First-principles data

At the r²SCAN level, Mn8N (P42/mnm, no. 136) shows a mean atoms-in-molecules (AIM) basin volume for Mn of 14.0 Å3 and a mean atoms-in-molecules (AIM) basin volume for N of 10.5 Å3.
At the r²SCAN level, ScMgAu (P63/mmc) shows a g(E_F) of 0.56 per eV per atom.
According to r²SCAN, Cr3As2O8 (P-1, no. 2) (remark: not the ground state; doubtful) has a reciprocal of the direction-averaged inverse hole effective mass of 4.320 m_0.
According to r²SCAN, Ca2PtCu2 (Immm, no. 71) has a principal EFG component V_zz at the Ca site of -1.86 ×10²¹ V/m², a quadrupole asymmetry parameter for calcium of 0.22, an absolute value of the nuclear quadrupole coupling constant of calcium of 1.83 MHz, a highest nuclear quadrupole resonance frequency of calcium of 0.390 MHz, a principal EFG component V_zz at the Cu site of 7.39 ×10²¹ V/m² and a quadrupole asymmetry parameter for copper of 0.16.